Calculated properties

Rh2Pd3 [R-3m] / DFT (r2SCAN) / unit cell volume (hexagonal axes) 217.2 Å³ / number of formula units Z 3 / volume per atom 14.48 Å³
Ti2Pt2Cu2InAl [P-4m2] / BEEF-vdW / cell volume V 124.7 Å³ / number of formula units Z 1
MgScCoNi3 [R3m] / DFT (PBEsol) / unit-cell volume (hexagonal axes) 230.9 Å³ / number of atoms in the cell 18
BaSn2O3 [Imma] / SevenNet-l3i5 (machine-learned potential) (remark: doubtful: it relaxed to a cell whose proportions differ from the given one's by over 8%) / unit cell volume (24 atoms) 551.9 Å³
Cs2Cu3CoF12 [P1] / r²SCAN+U / unit cell volume 271.6 Å³ / number of atoms in the cell 18
B2 PdBe [Pm-3m] / DFT (r2SCAN) / volume of the conventional unit cell 22.24 Å³ / number of atoms in the cell 2
LiYTe2 [R-3m] / r²SCAN+rVV10 / unit cell volume (hexagonal axes, 12 atoms) 341.5 Å³
ZrRhAu2 [I4/mmm] / DFT (r2SCAN) / volume of the conventional unit cell 135.9 Å³ / number of formula units Z 2 / volume per atom 16.99 Å³
cerium nitride [Fm-3m] / BEEF-vdW / unit cell volume 133.9 Å³ / number of atoms in the cell 8
K2ClBr [R-3m] / DFT (r2SCAN) / volume of the unit cell (hexagonal axes) 402.2 Å³ / number of formula units Z 3 / volume per atom 33.52 Å³
orthorhombic magnesium metasilicate perovskite / rigid-ion Morse (force field) / volume of the unit cell (20 atoms) 173.7 Å³
AgAl [P21/m] / DFT (r2SCAN) / unit cell volume (Z = 4) 134.7 Å³